Computed values

Task: estimate the r2SCAN+U+rVV10 result for CsAgMnCl4 (P21/m).
Answer: energy above the convex hull 78 meV atom⁻¹ and crystallographic density D_x 3.71 g/cc